Calculations on Zr2TiN (Immm) with PBEsol+DMFT at 600 K with a fixed double counting yield a magnetic ions' share of the states at the poorer edge of the gap by DMFT, taken as 0 if there is no gap or a wide band sets it of 0.00 %.

With MACE-MPA-0 (machine-learned potential), we obtain for NiAuSn2 (P-3m1) a volume of 20.4 Å³/atom.

Calculations on Hf3FeN (Cmcm) with r²SCAN yield a nearest neighbours (Hf–N) of 2.25 Å and a nearest neighbours (Hf–Fe) of 2.60 Å.

With r2SCAN+rVV10, we obtain for MgSO4·5H2O (P-1) an elastic constant (C45) of 0.2 GPa, an elastic constant (C46) of 3.8 GPa and an elastic constant (C56) of 1.9 GPa.

Calculations on the (001) surface of Zn4Se3Cl2 (I-4m2) with r2SCAN+rVV10 yield a surface semilocal ionisation energy of 6.75 eV and a surface semilocal electron affinity of 4.44 eV.

With r2SCAN+rVV10, we obtain for Cs3Y2I9 (P63/mmc) an electron density of states mass of 0.85 m_e, an effective density of conduction states at 300 K of 2e+19 per cm³, a distance to the next conduction band of 0.00 eV, a hole mass of 1.8 m_e, a hole density of states mass of 2.1 m_e and an effective density of valence states at 300 K of 7.4e+19 per cm³.

With r²SCAN, we obtain for Li4RuPdGa2 (P-4m2) a unscreened plasma energy of free electrons of 5.01 eV, a least unscreened plasma energy over polarisations of 4.58 eV, a lowest plasmon of 13.83 eV, a plasmonic quality −ε1/ε2 at 633 nm of 0.72, a sunlight absorbed by an opaque piece of 31 % and a daylight through a 10 nm film of 30 %.

Calculations on Ca2Al2O5 (110) with a ZrH2 (112) overlayer with r2SCAN+rVV10 (remark: this method failed a lab check: work of separation) yield a work of separation of 1.83 J/m².

With r2SCAN+rVV10, we obtain for NiGa2S4 (P-3m1) (at 600 K) a cubic forces at classical thermal displacements percent of harmonic of 24, a four phonon percent of heat carrying phonons scattering of 10 and a tunnelling percent of conductivity of 1.

Calculations on ZrTa2Nb (P4/mmm) with r²SCAN yield a colour CIELAB (L*) of 77, a colour CIELAB (a*) of 8, a colour CIELAB (b*) of 3 and a colour CIELAB (C*) of 9.

With r²SCAN, we obtain for MgPdCuAu (F-43m) a mean Bader basin volume (Mg) of 5.2 Å³, a mean Bader basin volume (Pd) of 19.7 Å³, a mean Bader basin volume (Cu) of 12.2 Å³ and a mean Bader basin volume (Au) of 22.8 Å³.

With OFR2, we obtain for TiRuNiAl (P4mm) (keeping the TiRuRhAl lattice) a computed band gap of 0.00 eV.

With r2SCAN+rVV10, we obtain for La2ZnNiS6 (P21/c) a density of 4.85 g/cm³, an energy above competing phases of 103 meV/atom and a cohesive energy of 4.86 eV/atom.

Calculations on Co5Zn4 (I4/mmm) with r²SCAN yield a plasma frequency of 5.57 eV, a rms Fermi velocity of 5.31 ×10⁵ m/s, a resistivity times mean free path of 11.2 ×10⁻¹⁶ Ω m², a lowest plasma frequency of 5.57 eV, a highest plasma frequency of 5.58 eV and a resistivity times mean free path along best axis of 10.3 ×10⁻¹⁶ Ω m².

With r2SCAN+U, we obtain for Ni4Nb2O9 (Pbcn) a rms displacement at 298 K (Ni, a) of 0.068 Å, a rms displacement at 298 K (Ni, b) of 0.064 Å, a rms displacement at 298 K (Ni, c) of 0.071 Å, a rms displacement at 298 K (Nb, a) of 0.059 Å, a rms displacement at 298 K (Nb, b) of 0.061 Å and a rms displacement at 298 K (Nb, c) of 0.054 Å.

Calculations on ScZr2In (P4/mmm) with r²SCAN yield a net magnetic moment of 0.00 μB/atom.